Calculated properties

Formula & Space group & Method & Remark & Result \\
\hline
Ca$_{2}$Ni & Pnma & DFT-PBEsol & - & cell volume (12 atoms) 332.5 Å³ \\
Pd12Au3Ge & P4/mmm & DFT-r2SCAN & - & cell volume (Z = 1) 245.4 Å³ \\
YC$_{3}$O$_{6}$H$_{3}$ & R3m & MACE-MPA-0 (machine-learned potential) & - & cell volume (hexagonal axes, Z = 3) 384.2 Å³ \\
inverse Heusler Mn$_{2}$RuSi & - & DFT-PBEsol & doubtful & cell volume 188.1 Å³; number of formula units Z 4 \\
Ni$_{2}$ZnSb & Fm$\bar{3}$m & DFT-r2SCAN & - & cell volume 217.9 Å³; number of atoms in the cell 16 \\
monoclinic AlAsGa$_2$InSb$_3$ & Pm & revPBE+D3(BJ) & - & cell volume (8 atoms) 226.8 Å³ \\
ordered Cd$_{0.8}$Hg$_{0.2}$O & I4/m & DFT-r2SCAN & - & cell volume (20 atoms) 269.1 Å³ \\
Ru$_{2}$BSb & P2$_{1}$ & RPBE & - & cell volume (8 atoms) 129.3 Å³ \\
Ti$_{10}$Zn$_{8}$AlGa & I4/mmm & DFT-r2SCAN & - & cell volume (40 atoms) 610.9 Å³ \\
Ag2GeS3 & Cmc21 & MACE-MPA-0 (machine-learned potential) & - & cell volume (24 atoms) 556.1 Å³ \\
Cd$_{2}$Pb$_{3}$Bi & I4$_{1}$/amd & DFT-r2SCAN & - & cell volume (24 atoms) 691.9 Å³; volume per atom 28.83 Å³ \\
CdO (cadmium oxide) & Fm$\bar{3}$m & DFT-r2SCAN & - & cell volume (8 atoms) 105.5 Å³ \\
B2 CoGa & Pm-3m & PET-OMAD-S (machine-learned potential) & - & cell volume 22.91 Å³; number of atoms in the cell 2 \\
MoC & P63/mmc & DFT-HSE06 & - & cell volume (Z = 2) 40.90 Å³ \\
TiBrCl & P-3m1 & HSE06+D3 & - & cell volume 131.2 Å³; number of formula units Z 2; volume per atom 21.87 Å³ \\
TaWTe$_{4}$ & Pmn2$_{1}$ & r²SCAN+rVV10 & - & cell volume (Z = 2) 313.2 Å³ \\
MgGa2Ge & P4/mmm & DFT-PBEsol & - & cell volume 72.02 Å³; number of formula units Z 1 \\
Ga$_{3}$AlSb$_{3}$N & Pmm2 & OFR2 & - & cell volume (8 atoms) 181.5 Å³; volume per atom 22.69 Å³ \\
Ba$_{2}$PtAu & Amm2 & DFT-r2SCAN & - & cell volume (Z = 2) 252.1 Å³ \\
ScGa$_{2}$Al$_{3}$N$_{6}$ & Cm & DFT-PBE & - & cell volume 279.2 Å³; number of formula units Z 2 \\
TiW$_{3}$P$_{4}$ & Pm & DFT-r2SCAN & - & cell volume 118.2 Å³; number of formula units Z 1 \\
Ti$_{2}$RuRh & Fm$\bar{3}$m & DFT-r2SCAN & - & cell volume (16 atoms) 232.6 Å³ \\
Al2Te3Se2 & Cm & PET-OMAD-S (machine-learned potential) & - & cell volume 388.1 Å³; number of formula units Z 2 \\
In$_{2}$CF$_{2}$ & P$\bar{3}$m1 & HISS+SOC & - & cell volume 63.93 Å³; number of atoms in the cell 5; volume per atom 12.79 Å³ \\